Computed values

- As2Cs2Ni [Cmcm, no. 63]: r2SCAN meta-GGA cell volume V 648.4 Å³, number of formula units Z 4
- CsO2Y [P63/mmc, no. 194]: GGA-PBEsol unit cell volume 143.0 Å³, number of atoms in the cell 8
- laurionite-type HIOSr: MACE-MPA-0 (machine-learned potential) cell volume V 378.8 Å³, number of atoms in the cell 16, volume per atom 23.67 Å³
- Al2NP [P-4m2, no. 115]: DFT-LDA volume of the conventional unit cell 57.78 Å³, number of atoms in the cell 4
- IrSbAs [P21/c]: r2SCAN+rVV10 unit-cell volume (Z = 4) 236.6 Å³, volume per atom 19.72 Å³
- AlScZn2 [Ama2, no. 40]: r2SCAN meta-GGA volume of the conventional unit cell 262.1 Å³, number of formula units Z 4, volume per atom 16.38 Å³
- La2MoO6 [I-42m, no. 121]: r2SCAN+rVV10 unit cell volume (18 atoms) 295.0 Å³
- Ag8AuIn3 [R3m, no. 160]: PET-MAD-S 1.6 (machine-learned potential) unit cell volume (hexagonal axes) 708.1 Å³, number of formula units Z 3
- Cu3O4V [I-42m, no. 121]: PET-MAD-S 1.6 (machine-learned potential) cell volume 184.4 Å³, number of atoms in the cell 16
- AlCoCuTa [P4mm, no. 99]: GGA-PBEsol unit cell volume 52.06 Å³, number of formula units Z 1
- gray Se: PBE+D3(BJ) (remark: doubtful: it relaxed to a cell whose proportions differ from the given one's by over 8%) volume of the unit cell 73.16 Å³, number of atoms in the cell 3, volume per atom 24.39 Å³
- BrCsI2K2 [Cmmm, no. 65]: HSE06 hybrid DFT cell volume V (Z = 4) 1168 Å³
- MgOSn [P4/mmm, no. 123]: r2SCAN+rVV10 cell volume (Z = 25) 1159 Å³
- Rh6PtNi [P-6m2]: MACE-MPA-0 (machine-learned potential) conventional cell volume (8 atoms) 112.1 Å³
- Cu4MgTa [F-43m, no. 216]: r2SCAN meta-GGA cell volume V 325.8 Å³, number of atoms in the cell 24, volume per atom 13.57 Å³
- Ho3MnSe6 [Cmc21, no. 36]: GGA-PBE unit cell volume 1034 Å³, number of formula units Z 4